DFT results

r2SCAN, harmonic, at constant volume run on scandium niobium oxide ScNb3O9 in C2/c finished: molar heat capacity at constant volume at 298 K (harmonic, r²SCAN) = 243 J/(mol K)
PBEsol+DMFT run on cobalt palladium boride CoPdB2 in P2_1/c, uniaxial strain ε = +1% along [010] finished: linear specific heat coefficient γ = 7.444 mJ/(mol K²)
PBEsol+DMFT at 600 K with a fixed double counting run on Hf3TiC4 in Pm-3m finished: percentage of magnetic-ion-derived states at the poorer edge of the DMFT gap Eg, reported as 0 if Eg is zero or set by a wide band = 0.00 %, electronic heat capacity coefficient by DMFT = 2.4 mJ/(mol K²)
r2SCAN+rVV10 run on yttrium copper telluride Y3CuTe2 in C2/m finished: E_above_hull = 71 meV per atom, atomisation energy per atom = 4.78 eV/atom, total density of states (TDOS) at EF = 0.78 per eV per atom, γ_band = 11.10 mJ/(mol K²), density = 5.95 g/cm^3, formation energy with SOC = -1.077 eV/atom
PBEsol+DMFT run on intermetallic Ru2PtAl3 in Cmmm finished: linear specific heat coefficient γ = 3.192 mJ/(mol K²)
r2SCAN+rVV10 run on Tl3(SeH)4 in P-1 finished: E_above_hull = 71 meV per atom, atomisation energy per atom = 2.61 eV/atom, total density of states (TDOS) at EF = 0.15 per eV per atom, γ_band = 3.8 mJ/(mol K²), density = 6.15 g/cm^3, formation energy with SOC = -0.105 eV/atom
PBEsol+DMFT run on intermetallic WPd3Cu2 in P4/mmm finished: linear specific heat coefficient γ = 8.778 mJ/(mol K²)
PBEsol+DMFT run on gadolinium nickel arsenide GdNi4As2 in P4_2/mnm finished: linear specific heat coefficient γ = 14.952 mJ/(mol K²)
r²SCAN run on intermetallic Zr2InGa2 in P4/mbm finished: E_above_hull = 30 meV per atom, atomisation energy per atom = 4.47 eV/atom, total density of states (TDOS) at EF = 0.33 per eV per atom, γ_band = 3.85 mJ/(mol K²), density = 7.50 g/cm^3
r²SCAN run on europium zinc arsenide EuZn2As2 in P-3m1 finished: phonon entropy at 50 K = 25.0 J/(mol K), phonon entropy at 100 K = 74.0 J/(mol K), phonon entropy at 200 K = 147.0 J/(mol K), phonon entropy at 298 K = 194.0 J/(mol K), phonon entropy at 600 K = 279.5 J/(mol K), phonon entropy at 1000 K = 342.5 J/(mol K)
r²SCAN run on intermetallic TiNb in Fd-3m finished: orientation-averaged linear thermal expansion coefficient αL(300 K) = 10.76 ppm/°C, Grüneisen coefficient at a temperature of 300 K = 1.919, Cp(300 K) = 51.46 J/(mol K), entropy S at T = 298.15 K = 80.04 J/(mol K)
PBEsol+DMFT run on intermetallic Au3Pd in I4/mmm, with the lattice vectors of Au3Cu finished: linear specific heat coefficient γ = 2.572 mJ/(mol K²)